First-principles data

| Crystal | Space group | Method | Cell volume per atom [Å³ per atom] |
|---|---|---|---|
| Pt2GeSi | Pmma | PET-OMAD-S (machine-learned potential) | 15 |